DFT results

carbon disulfide (CS2) [P42/mnm], biaxial ε∥ = +2.25%, (001) plane; vdW-DF (remark: doubtful); CBM effective mass 1.72 m₀
zinc cyanamide (ZnCN2) [I-42d]; HSE; CBM effective mass 0.79 m₀
BCsN2Na2 [I4/mmm]; WC; CBM effective mass 0.36 m₀
AgB2LiS4 [I-4], +1.12% [110]/[001] shear strain; r²SCAN; CBM effective mass 0.44 m₀
lithium copper fluorosulfate (LiCu(SO4)F) [C2/c]; r²SCAN; CBM effective mass 31.00 m₀
Ti3Ni3Ge2Si [Imm2], on the lattice of Ti3Pt3Ge2Si; GGA-PBEsol (remark: doubtful); CBM effective mass 1.00 m₀
FeKO9S2 [P21/m]; r2SCAN+U; CBM effective mass 20.00 m₀
HgS4SnZn2 [I-42m], biaxial ε∥ = -2%, (001) plane; r²SCAN; CBM effective mass 0.67 m₀
CaCu2F6 [I4/mmm]; r²SCAN; CBM effective mass 3.80 m₀
BaN2Si [Cmce]; HSE06 with spin-orbit coupling where it matters, over all directions; CBM effective mass 0.95 m₀
O4RuSr [I41/a]; r²SCAN; CBM effective mass 4.30 m₀
La6FeBr10 [P41]; r2SCAN+rVV10; CBM effective mass 5.60 m₀
AlInTe2 [I222]; HISS; CBM effective mass 0.55 m₀
Na2S4SnTe [I-4]; r2SCAN+rVV10; CBM effective mass 0.68 m₀
Rb2PuCl6 [P-3m1]; HLE17 (remark: doubtful); CBM effective mass 2.58 m₀
BiGaGe2Te5 [Cm]; rev-vdW-DF2 (remark: doubtful: the gap is so narrow that the bands may be inverted); CBM effective mass 0.20 m₀
B4CCl6O [R3m]; r2SCAN+D4 (remark: doubtful); CBM effective mass 2.33 m₀
C7H9FO3 [P212121]; r2SCAN+rVV10; CBM effective mass 12.00 m₀
rubidium gadolinium bis(molybdate) (RbGdMo2O8) [P-3m1]; r²SCAN; CBM effective mass 1.50 m₀
C11H13N3O8 [P-1]; r2SCAN+rVV10; CBM effective mass 13.00 m₀
tetragonal strontium molybdate, at a pressure of 16 GPa; vdW-DF2; CBM effective mass 2.97 m₀
TlSrMnCl6 [P-3]; r2SCAN+U+rVV10; CBM effective mass 2.60 m₀
AlO4W [P21/c]; r2SCAN+U; CBM effective mass 0.94 m₀
AgAuCl2 [C2/m]; r2SCAN+rVV10; CBM effective mass 0.66 m₀
NiS4Ti2 [C2/m]; HSE; CBM effective mass 0.87 m₀
O3SZn4 [I-42m], +1.6% strain applied along the [110] axis; HSE; CBM effective mass 0.21 m₀
Cs2CuS4V [Fddd]; r2SCAN+rVV10; CBM effective mass 3.00 m₀
Ca10N4SeS3 [P1]; HSE12s+SOC; CBM effective mass 0.35 m₀
CsS2Sc [P63/mmc]; r²SCAN; CBM effective mass 0.58 m₀
As2Ba3S8 [R-3m]; r2SCAN+rVV10; CBM effective mass 0.30 m₀
C12H12BBrCdN8 [P4/n]; r2SCAN+rVV10; CBM effective mass 2.80 m₀
C10H12MnN2O8S2 [P21/c]; r2SCAN+rVV10; CBM effective mass 7.30 m₀